DFT results

| Compound | Symmetry | Theory | Result |
|---|---|---|---|
| WO(SO4)2 | P21/c | r2SCAN+rVV10 | stiffness matrix element C46 -0.9 GPa |
| InGa2Sn4 | Cmmm | DFT (r2SCAN) | stiffness matrix element C11 82.8 GPa; stiffness matrix element C12 26.5 GPa; stiffness matrix element C13 27.8 GPa; stiffness matrix element C22 58.7 GPa; stiffness matrix element C23 52.5 GPa; stiffness matrix element C33 80.0 GPa |
| orthorhombic Rb₂CoSe₂ | Ibam | r2SCAN+rVV10 | stiffness matrix element C11 39.1 GPa; stiffness matrix element C12 16.7 GPa; stiffness matrix element C13 15.3 GPa; stiffness matrix element C22 47.4 GPa; stiffness matrix element C23 9.6 GPa; stiffness matrix element C33 55.8 GPa |
| Cu2GaAlS4 | I-4 | DFT (r2SCAN) | stiffness matrix element C16 0.3 GPa |